| formula | space group | system | method | result |
|---|---|---|---|---|
| Sr2GaTaO6 | I4/m | Ga vacancy | r2SCAN with HSE06 band edges | (3-/+) level relative to the valence band maximum 1.23 eV; (3-/+) level's depth below the conduction band minimum 4.43 eV |
| triclinic In2CrSnCl6 | P-1, no. 2 | - | r2SCAN+U+rVV10 | me*[010] 1.4 m_0; effective mass of electrons at an angle of 8° to the crystallographic a axis 12 m_0 |